First-principles data

r2SCAN gives Ge1 O8 Zr3 (space group I$\bar{4}$2m) (remark: signs depend on the cell's orientation) an EO coefficient r41 of -2.63 pm/V and an EO coefficient r63 of -1.54 pm/V.

r2SCAN predicts that Mg4 N12 P6 Se1 (space group I$\bar{4}$3m) (remark: signs depend on the cell's orientation) has an EO coefficient r41 of -0.87 pm/V.

r2SCAN gives α-quartz-type gallium(III) arsenate (remark: signs depend on the cell's orientation) an EO coefficient r11 of -1.02 pm/V and an EO coefficient r41 of -0.02 pm/V.

r2SCAN predicts that As2 O8 Sc1 Y1 (space group I$\bar{4}$m2) (remark: signs depend on the cell's orientation) has an EO coefficient r13 of 1.75 pm/V and an EO coefficient r51 of 1.55 pm/V.

r²SCAN and r²SCAN+rVV10 predicts that Cd1 Mg1 Te2 (space group R3m) (remark: signs depend on the cell's orientation) has an EO coefficient r33 of 3.35 pm/V, an EO coefficient r22 of -3.28 pm/V, an EO coefficient r13 of -2.17 pm/V and an EO coefficient r51 of -2.13 pm/V.

r²SCAN and r²SCAN+rVV10 predicts that Ag2 Se3 Si1 (space group Cc) (remark: signs depend on the cell's orientation) has an EO coefficient r53 of -1.04 pm/V, an EO coefficient r51 of -0.89 pm/V, an EO coefficient r13 of -0.81 pm/V and an EO coefficient r33 of -0.23 pm/V.

r2SCAN predicts that Sn2P2S6 (space group Pc) (remark: signs depend on the cell's orientation) has an EO coefficient r11 of -3.70 pm/V, an EO coefficient r13 of 3.61 pm/V, an EO coefficient r53 of 2.82 pm/V and an EO coefficient r23 of -0.24 pm/V.

r2SCAN gives Al1 P1 Se1 Zn1 (space group R3m) (remark: signs depend on the cell's orientation) an EO coefficient r33 of -1.40 pm/V, an EO coefficient r22 of 1.22 pm/V, an EO coefficient r51 of 0.99 pm/V and an EO coefficient r13 of 0.98 pm/V.

r2SCAN predicts that Mo1 O6 W1 (space group Amm2) (remark: signs depend on the cell's orientation) has an EO coefficient r33 of -1.80 pm/V, an EO coefficient r51 of 1.32 pm/V, an EO coefficient r23 of -1.04 pm/V, an EO coefficient r42 of -1.01 pm/V and an EO coefficient r13 of -0.24 pm/V.